Calculations on RhBa4SbO8 in No. 65 (at 600 K) with r2SCAN yield a cubic forces at classical thermal displacements percent of harmonic of 25, a four phonon percent of heat carrying phonons scattering of 13 and a tunnelling percent of conductivity of 21.
Calculations on Ba2SiO2S2 in No. 11 (at 600 K) with r2SCAN yield a cubic forces at classical thermal displacements percent of harmonic of 24, a four phonon percent of heat carrying phonons scattering of 15 and a tunnelling percent of conductivity of 16.
With r2SCAN+rVV10, we obtain for 2H-tungsten(IV) selenide (at 300 K) a cubic forces at classical thermal displacements percent of harmonic of 12, a four phonon percent of heat carrying phonons scattering of 2 and a tunnelling percent of conductivity of 0.00.
With r2SCAN+U, we obtain for CoBiTeO6 in No. 163 (at 600 K) a cubic forces at classical thermal displacements percent of harmonic of 18, a four phonon percent of heat carrying phonons scattering of 12 and a tunnelling percent of conductivity of 12.
Calculations on Ca5GeBr12 in No. 12 (at 300 K) with r2SCAN+rVV10 yield a cubic forces at classical thermal displacements percent of harmonic of 24 and a four phonon percent of heat carrying phonons scattering of 16.
Calculations on BaGeP2 in I-42d (at 600 K) with r2SCAN+rVV10 yield a cubic forces at classical thermal displacements percent of harmonic of 27, a four phonon percent of heat carrying phonons scattering of 22 and a tunnelling percent of conductivity of 20.
Calculations on scandium sesquitelluride in No. 71 (at 300 K) with r2SCAN+rVV10 yield a cubic forces at classical thermal displacements percent of harmonic of 19, a four phonon percent of heat carrying phonons scattering of 9 and a tunnelling percent of conductivity of 2.
With r2SCAN, we obtain for magnesium hexafluorogermanate in No. 148 (at 600 K) a cubic forces at classical thermal displacements percent of harmonic of 22, a four phonon percent of heat carrying phonons scattering of 21 and a tunnelling percent of conductivity of 15.